Simulation summary

Zr incorporated on the Lu sublattice in Lu$_{3}$Ga$_{5}$O$_{12}$ garnet was studied in r²SCAN with HSE06 band edges (remark: further charges may be stable), where its transition level above valence band (+1/0) equals 4.45 eV and its transition level below conduction band (+1/0) equals 0.75 eV.
The 121Sb Mössbauer spectrum of Sr$_{2}$MnPt$_{3}$Sb$_{4}$ (P$\bar{4}$m2) was studied in r²SCAN, where its mean isomer shift against InSb equals 0.70 mm/s.
Within r²SCAN, Nb$_{2}$VSi$_{2}$ (P4/mbm) is found to have a log moment slope with log volume of 3.74 and a hydrostatic bulk modulus of 193 GPa.
kesterite Cu$_{2}$BeSnS$_{4}$ was studied in r²SCAN+rVV10, where its shear modulus equals 37 GPa and its Young's modulus equals 98 GPa.